compound; space group; system; functional; remark; result
non-crystalline Si0.65La0.35O0.482N0.895; -; -; r2SCAN+rVV10; a learned potential made the glass; "average Born dynamical charge of lanthanum 4.06 e; average Born dynamical charge of nitrogen -2.64 e; average Born dynamical charge of oxygen -2.27 e; average Born dynamical charge of silicon 3.13 e"
cubic TiRu(110) deposited on rhombohedral ZnPdF6(01-12); -; -; r2SCAN+rVV10; this method failed a lab check: work of separation; separation work 4.80 J/m^2
SrCaLaBiO6; Pc; -; r2SCAN; -; non-SOC r2SCAN band gap 2.92 eV
Mo2RhPt; Pmmm; -; PBEsol; -; "near-Fermi-level density of states (DOS, window half-width ≈ 0.2 eV) 0.726 states/eV per atom; Fermi velocity averaged over the Fermi surface 4.320 10⁵ m/s; Hill shear modulus 165.2 GPa; VRH Young's modulus 418.9 GPa; VRH Poisson's ratio 0.268; polycrystalline longitudinal sound velocity 6.113 km/s"
CaGaSi; P-6m2; -; r2SCAN; -; "width of the hyperbolic frequency range 0.13 eV; mean ε2 over 800–2500 nm (interband only, no Drude term) 9.3"
MnAu3Zn; P21/m; -; r2SCAN; -; average volume per atom 16.4 Å³/atom
Lu5Re2C7; Cmmm; -; r2SCAN; metallic, and in good metals electrons carry most of the heat; "K/G 1.59; speed of sound (longitudinal) 5.25 km/s; v_t 3.07 km/s; average speed of sound 3.40 km/s; characteristic Debye temperature Θ 428 K; minimal lattice thermal conductivity (k_min) 1.1 W/m·K"
ScAl3C3; P63/mmc; -; r2SCAN + SOC; The undoped crystal's own electrons and holes change the coefficient by 10 μV/K or more up to 10¹⁹ per cm³ at 600 K and up to 10²⁰ at 900 K, and the second set's often at heavier doping and lower temperature too. Those values, of which some even have their sign reversed, hang on the gap, and on giving electrons and holes the same relaxation time. r2SCAN usually makes a gap too narrow. HSE06 gives these bands a gap of 0.74 eV; "Seebeck coefficient S_a of the undoped material at 300 K -432 μV/K; Seebeck coefficient S_a of the undoped material at 600 K -298 μV/K; Seebeck coefficient S_a of the undoped material at 900 K -243 μV/K; undoped thermopower at 300 K with ∇T along c 418 μV/K; undoped thermopower at 600 K with ∇T along c 252 μV/K; undoped thermopower at 900 K with ∇T along c 191 μV/K"
Mg2VWO6; P2_1/c; -; r2SCAN+U; -; "K/G 1.99; speed of sound (longitudinal) 7.14 km/s; v_t 3.92 km/s; average speed of sound 4.37 km/s; characteristic Debye temperature Θ 599 K; minimal lattice thermal conductivity (k_min) 1.8 W/m·K"
Fe2Rh; P4/mmm; -; r2SCAN; -; "plasma frequency 4.87 eV; r.m.s. Fermi speed 6.38 ×10⁵ m/s; ρλ 17.8 ×10⁻¹⁶ Ω m²; minimum plasma energy ħω_p 4.82 eV; Drude plasma energy (maximum over directions) 4.90 eV; ρλ product along the best axis 17.0 ×10⁻¹⁶ Ω m²"
SrCaMgAs2; Cmc21; electrons; HSE06 + SOC; -; "largest ratio of power factor to scattering time at 600 K with a thermopower of at least 100 μV/K in magnitude 10 ×10¹⁰ W/(m K² s); largest ratio of power factor to scattering time at 900 K with a thermopower of at least 100 μV/K in magnitude 22 ×10¹⁰ W/(m K² s)"
KSc2InS4; P2/m; -; r2SCAN; -; calculated E_g^dir 1.13 eV